DFT results

r2SCAN meta-GGA run on tetragonal Zn2Ir2Co2TaTi in #115 finished: electronic DOS at the Fermi energy = 0.28 per eV per atom
r2SCAN+rVV10 run on amorphous Hf76La19Si5 oxide (remark: a learned potential made the glass) finished: mass per unit volume = 8.627 g/cm^3, E = 129.409 GPa, average number of nearest neighbors per cation = 6.449, mean nearest-neighbour bond distance = 2.175 Å, energy of formation = -3.724 eV per atom
r2SCAN+U run on tetragonal MoFeO4F in #129 finished: mh* (ab plane) = 1.8 m_e, hole effective mass along the c axis = 2.7 m_e
HSE06 hybrid DFT run on wurtzite GaN in P63mc, interstitial F (remark: F_i can rearrange into a lower defect) finished: metastable (0/+1) thermodynamic transition level above the valence band edge = 0.78 eV, metastable (0/+1) thermodynamic transition level below the conduction band edge = 2.42 eV, metastable (-1/0) thermodynamic transition level above the valence band edge = 0.67 eV, metastable (-1/0) thermodynamic transition level below the conduction band edge = 2.52 eV
r2SCAN meta-GGA run on tetragonal intermetallic Y5Rh2Zn in #140 finished: EFG tensor eigenvalue Vzz for Rh = -5.80 ×10²¹ V/m², EFG asymmetry (Rh) = 0.32, EFG tensor eigenvalue Vzz for Zn = 1.04 ×10²¹ V/m², EFG asymmetry (Zn) = 0.00, magnitude of e²qQ/h at the Zn site = 3.06 MHz, highest nuclear quadrupole resonance frequency of zinc = 0.917 MHz
r2SCAN meta-GGA run on orthorhombic RbCN in #59 finished: harmonic average of the effective mass of holes over crystal directions = 3.684 m_e
r2SCAN meta-GGA run on HfSn in P213 finished: crystal density = 10.99 g/cm^3, energy relative to competing phases = 98 meV per atom, cohesive energy = 5.11 eV per atom, electronic DOS g(EF) = 0.86 per eV per atom
DFT (PBEsol) run on monoclinic barium zinc mercury oxide (Ba2ZnHgO4) in #11, SL with (m, n) = (2, 2) finished: median optical transition energy E_med = 6.895 eV
PBEsol+DMFT at 600 K run on Li2FeO3 in P21/c, double counting: following, bands: pbesol, kelvin: 600 finished: magnetic-ion PDOS normalized to the total DOS at the poorer DMFT gap edge (0 when the gap is absent or determined by a wide band) = 44 %
r2SCAN meta-GGA run on Mg16MoAl12 in R3m finished: mean atoms-in-molecules (AIM) basin volume for Mg = 7.8 Å3, mean atoms-in-molecules (AIM) basin volume for Mo = 31.3 Å3, mean atoms-in-molecules (AIM) basin volume for Al = 33.5 Å3
r2SCAN meta-GGA run on monoclinic BaW2O12As2 in #14 finished: modulus of rigidity = 35 GPa, E = 88 GPa
HSE06 hybrid DFT run on Mg5Au3 in Cmmm finished: calculated energy band gap = 0.00 eV
r2SCAN meta-GGA run on Ba24In15SbP32 in P1 finished: crystal density = 4.63 g/cm^3, energy relative to competing phases = 22 meV per atom, cohesive energy = 3.72 eV per atom
r2SCAN+rVV10 run on Ra2TeSe2 in I4/mmm finished: DOS effective mass md* of the conduction band = 0.65 m_e, effective density of states at the conduction band edge at 300 K = 1.3e+19 cm⁻³, spacing of the two lowest CBs = 0.20 eV, hole effective mass mp* = 0.84 m_e, effective hole mass for density of states calculations = 3.4 m_e, VB effective density of states at 300 K = 1.6e+20 cm⁻³
r2SCAN meta-GGA run on tetragonal intermetallic YScAu4 in #123 finished: bulk modulus B = 119 GPa
r2SCAN meta-GGA run on LaSc2 in R-3m finished: modulus of rigidity = 26.4 GPa, E = 64.7 GPa, Poisson's ratio (μ) = 0.23, crystal density = 4.50 g/cm^3, modulus of hydrostatic compression = 39.3 GPa, universal elastic anisotropy (AU) = 0.51
HSE06 hybrid DFT run on monoclinic Cs2SiH4F2 in #12 finished: calculated energy band gap = 4.45 eV
r2SCAN+rVV10 run on amorphous Sb17As13Te70 (remark: a learned potential made the glass; its conductivities tend to be high) finished: Cahill-Pohl lower limit to the thermal conductivity at 300 K = 0.23 W/(m·K), Cahill–Pohl κ_min(T → ∞) = 0.24 W/(m·K), P-wave velocity VP = 2.20 km s⁻¹, shear sound velocity = 1.15 km s⁻¹
r2SCAN+U run on orthorhombic magnesium nickel iron oxide (Mg6NiFeO8) in #47 (remark: without LO-TO splitting) finished: highest-frequency Γ mode without LO–TO splitting = 614 cm^-1
HSE06 hybrid DFT run on LaTiTeO6 in P-31c finished: magnitude of the largest Ti magnetic moment within atomic spheres = 0.17 μ_B, magnitude of the largest Te magnetic moment within atomic spheres = 0.12 μ_B
r2SCAN meta-GGA run on orthorhombic intermetallic Sc4PtGa3 in #25 finished: bulk modulus B = 92 GPa
r2SCAN+U run on rhombohedral nickel hafnium fluoride (NiHfF6) in #148, calculated at 300 K finished: cubic anharmonicity of the forces at classical thermal amplitudes as a percentage of the harmonic term = 20, Γ_4ph as a percentage of Γ_total for heat-carrying phonons = 15, percentage of κ_lat carried by phonon coherences = 8
r2SCAN with HSE06 band edges run on rhombohedral magnesium sulfide (MgS) in #160, native S interstitial (S_{i}) finished: (+1/+2) thermodynamic transition level above the valence band edge = 0.47 eV, (+1/+2) thermodynamic transition level below the conduction band edge = 4.06 eV, (0/+1) thermodynamic transition level above the valence band edge = 0.88 eV, (0/+1) thermodynamic transition level below the conduction band edge = 3.66 eV, (-2/0) thermodynamic transition level above the valence band edge = 3.24 eV, (-2/0) thermodynamic transition level below the conduction band edge = 1.29 eV
r2SCAN+rVV10 with HSE06 band edges run on C2/m Ga4GeO8(20-1)/Fdd2 Sr3As4(010) finished: band offset VBM(film) − VBM(substrate) = -3.93 eV, band offset CBM(film) − CBM(substrate) = -0.81 eV
r2SCAN meta-GGA run on orthorhombic chromium manganese boride (Cr3MnB4) in #25 finished: second-order elastic constant C11 = 554 GPa, second-order elastic constant C12 = 143 GPa, second-order elastic constant C13 = 122 GPa, second-order elastic constant C22 = 493 GPa, second-order elastic constant C23 = 139 GPa, second-order elastic constant C33 = 581 GPa
r2SCAN meta-GGA run on orthorhombic hafnium zinc gallium phosphide (HfZnGa5P7) in #21 finished: V/N = 21.0 Å^3/atom
r2SCAN + spin-orbit coupling run on NiRhZn in P-3m1 finished: spin-only magnetisation = 0.33 T
r2SCAN+rVV10 run on amorphous B0.69Al0.26Si0.05O1.15N0.25 (remark: a learned potential made the glass) finished: mass per unit volume = 2.186 g/cm^3, E = 65.849 GPa, average number of nearest neighbors per cation = 3.411, mean nearest-neighbour bond distance = 1.543 Å, energy of formation = -2.358 eV per atom
r2SCAN + spin-orbit coupling run on tetragonal HfGeO4 in #141, positive charge carriers (holes) finished: thermoelectric power at 300 K and a carrier density of 1e+18 cm⁻³ = 702 uV/K, thermoelectric power at 300 K and a carrier density of 1e+19 cm⁻³ = 505 uV/K, thermoelectric power at 300 K and a carrier density of 1e+20 cm⁻³ = 312 uV/K, thermoelectric power at 300 K and a carrier density of 1e+21 cm⁻³ = 151 uV/K
r2SCAN meta-GGA run on Pd5AlSb in P4/mmm finished: reflectance (λ = 450 nm) = 53 %, reflectance (λ = 550 nm) = 56 %, reflectance (λ = 633 nm) = 62 %, reflectance (λ = 650 nm) = 63 %
HSE06 hybrid DFT run on cubic perovskite BiAlO3 finished: calculated energy band gap = 2.84 eV
r2SCAN+rVV10 run on monoclinic cesium uranium neptunium sulfide (Cs2UNp2S6) in #12 finished: VB effective density of states at 300 K = 5.3e+19 cm⁻³, valence-band separation Ev1 − Ev2 within the VBM spin channel = 0.26 eV, depth of the opposite-spin valence-band top below the VBM = 2.20 eV